Computed values

According to HSE06, As4 Be2 Ge1 Si1 (space group I-4, tetragonal) has a theoretical Eg (direct) of 1.69 eV.

At the HSE06 level, O1 S1 Y1 (space group Cmce, orthorhombic) shows a theoretical VBM–CBM gap of 2.2 eV.

According to r2SCAN, BaSrZnWO6 (space group F-43m) has an average Bader volume of Ba of 20.6 Å³, an average Bader volume of Sr of 16.6 Å³, an average Bader volume of Zn of 8.4 Å³, an average Bader volume of W of 8.4 Å³ and an average Bader volume of O of 12.6 Å³.

At the r2SCAN with spin–orbit coupling level, Hg3 S1 Te2 (space group Cmc21, orthorhombic) (remark: The undoped crystal's own electrons and holes change the coefficient by 10 μV/K or more up to 10¹⁹ per cm³ at 300 K, up to 10²⁰ at 600 K and up to 10²⁰ at 900 K, and the second set's often at heavier doping and lower temperature too. Those values, of which some even have their sign reversed, hang on the gap, and on giving electrons and holes the same relaxation time. r2SCAN usually makes a gap too narrow) shows an intrinsic σ/τ along c at room temperature of 0.57 ×10¹⁸ per Ω m s, an intrinsic σ/τ along c at 600 K of 1.8 ×10¹⁸ per Ω m s and an intrinsic σ/τ along c at 900 K of 3.2 ×10¹⁸ per Ω m s.

At the HSE06 level, O6 Sr1 Te1 V1 (space group P-31c, trigonal) shows a high-frequency relative permittivity of 3.66, a refractive index n of 1.91, a Δn of 0.292, a R (below Eg) of 0.098 and a high-frequency polarizability α∞ of 13.9 Å³ per formula unit.

At the HSE06 level, C16H20MnN2O18 (space group P-1, triclinic) shows a theoretical Eg (direct) of 2.07 eV.

At the TASK level, CsBrF6 (cesium hexafluorobromate) (space group R-3m, rhombohedral) shows a theoretical VBM–CBM gap of 4.7 eV.

According to HSE06 with spin–orbit coupling, Ag2 In2 S1 Se3 (space group C2, monoclinic) has an intrinsic thermopower along the most conductive direction at 600 K of -606 μV/K, an intrinsic thermopower along the most conductive direction at 900 K of -443 μV/K, a S (undoped, second-best conducting axis, 600 K) of -735 μV/K, a S (undoped, second-best conducting axis, 900 K) of -494 μV/K, a thermopower S at 600 K (undoped, direction of third-highest electrical conductivity) of -795 μV/K and a thermopower S at 900 K (undoped, direction of third-highest electrical conductivity) of -529 μV/K.